Computed values

With DFT (LDA), we obtain for chalcopyrite magnesium silicon phosphide [#122] a volume of the conventional unit cell (16 atoms) of 324.9 Å³ and a volume per atom of 20.30 Å³.

Calculations on platinum monoboride [#194] with DFT (r2SCAN) yield a volume of the unit cell of 44.00 Å³ and a number of atoms in the cell of 4.

With hybrid DFT (HSE06), we obtain for copper zinc silicon sulfide [#31] a cell volume (Z = 2) of 293.3 Å³.

Calculations on Sb2SeTe2 [Pm] with PBE+D3(BJ) yield a cell volume V (10 atoms) of 297.7 Å³.

With DFT (r2SCAN), we obtain for W3N2 [#166] a volume of the unit cell (hexagonal axes, Z = 3) of 169.3 Å³.

With DFT (LDA), we obtain for ZnHgMg4O6 [#164] a unit cell volume (Z = 1) of 118.0 Å³.

With DFT (r2SCAN), we obtain for Ta3WC3 [P4/mmm] a conventional cell volume (7 atoms) of 83.86 Å³.

With OFR2, we obtain for ScZn2LiO4 [#121] a unit cell volume (16 atoms) of 189.7 Å³.